1. YZr4Zn5 (space group No. 123): r2SCAN modulus of rigidity 48.7 GPa, Young's modulus 126 GPa, Poisson ratio (ν) 0.29, ρ 6.79 g/cm3, bulk modulus B 102 GPa, A^U 1.1